First-principles data

| formula | space group | case | theory | remark | result |
|---|---|---|---|---|---|
| FeB-type TiSi | Pnma | +1% biaxial strain in the (001) plane, other dimensions held | MGGAC | - | electronic DOS in a window of about ±0.2 eV centered on the Fermi energy 0.267 states/eV per atom |
| BiScTeO$_6$ | P-31c | n-type carriers | HSE06+SOC | - | maximum S²σ/τ at 300 K 11 ×10¹⁰ W/(m K² s); maximum S²σ/τ at 600 K 25 ×10¹⁰ W/(m K² s); maximum S²σ/τ at 900 K 32 ×10¹⁰ W/(m K² s) |
| Y$_2$MgS$_3$ | I4/mmm | - | r2SCAN | - | interband contribution to ε$_2$ at 3 eV 2.9; interband contribution to ε$_2$ at 5 eV 3.5 |
| Mn$_3$Cr(PO$_4$)$_6$ | R3 | - | r2SCAN | - | magnetic moment on the chromium atom 0.31 μ_B |
| TaNb$_2$Ru | P4/mmm | - | r2SCAN | - | minimum Nb–Ru interatomic distance 2.79 Å; minimum Ta–Nb interatomic distance 2.79 Å |
| FeNi4Zn | C2/m | - | r2SCAN | - | principal EFG component V$_{zz}$ at the Fe site 1.81 ×10²¹ V/m²; EFG asymmetry parameter η at the Fe site 0.50; principal EFG component V$_{zz}$ at the Zn site 2.54 ×10²¹ V/m²; EFG asymmetry parameter η at the Zn site 0.11; Zn quadrupolar coupling constant C$_Q$ (absolute value) 7.48 MHz; max. NQR freq. (Zn) 2.24 MHz |
| chalcopyrite AgAlSe$_2$ | - | +1% uniaxial strain along [001] | r2SCAN | - | median optical transition energy E$_{med}$ 5.841 eV; strain-induced change in total energy 0.215 meV per atom; tension-positive uniaxial stress 0.291 GPa |
| YSbSe$_3$ | P2$_1$/m | electron trapped by its own lattice distortion | r2SCAN+rVV10 | no self-trapped carrier was found | energy gain of the trapped state over the delocalized state 0.00 eV |
| FeNi3 | Pmmn | neutral Ni vacancy, site 2b at 0.25 0.75 0.17, Ni-rich | r2SCAN | - | defect formation enthalpy ΔH$_f$ 1.54 eV |
| LaRh(010)/TaO$_2$(110) stack | - | - | r2SCAN+rVV10 | - | work of interfacial separation 1.83 J m-2; minimum interfacial distance 2.40 Å; contact potential difference Φ(LaRh) − Φ(TaO$_2$) -0.85 eV |
| Sr$_4$CuZnW$_2$O$_{12}$ | P4/m | - | r2SCAN | - | valence-band hole effective mass within the ab plane 2.9 mₑ; effective mass of holes in the c direction 0.62 mₑ |
| BaPt$_2$In$_4$ | Pnma | - | r2SCAN | - | volume 24.3 A^3/atom |
| Zr$_2$Cr$_4$Co$_3$C$_3$ | C2/c | - | r2SCAN | - | net magnetization 0.77 μ_B/atom |
| Ba4Cd3Tl | I4/mmm | - | r2SCAN | - | unscreened Drude plasma energy 3.42 eV; lowest plasmon energy 7.62 eV; plasmonic figure of merit −ε′/ε″ at 633 nm 0.51; solar absorptivity of the opaque material 37 %; daylight transmission at 10 nm thickness 37 %; spectral width of the indefinite-permittivity range 0.00 eV |
| Ag$_2$MnGeTe$_4$ | Pmn2$_1$ | - | r2SCAN+rVV10 | - | n(Ag 4d) per atom summed over filled states 9.9; centre of gravity of the occupied Ag 4d states with respect to the top of the valence band -4.06 eV; n(Mn 3d) per atom summed over filled states 5.4; centre of gravity of the occupied Mn 3d states with respect to the top of the valence band -3.47 eV; n(Ge 4s) per atom summed over filled states 1.4; centre of gravity of the occupied Ge 4s states with respect to the top of the valence band -9.69 eV |
| ZnSc2S4 | Fd-3m | - | PBEsol, with HSE06's band energies | - | acoustic scattering fraction of the p-type resistivity ρ$_{ac}$/ρ (nearest 5%) 5 %; τ$_m$ (holes) 23 fs; hole mobility μ$_h$ along the most favorable axis, calculated with full matrix elements 48 cm2/V·s; thermopower magnitude at a hole density of 10¹⁸ cm⁻³ from the same model 480 μV/K; hole DOS effective mass from the HSE06 band structure 1.22 mₑ; hole mobility weighted by the density-of-states effective mass to the power 3/2 64 cm2/V·s |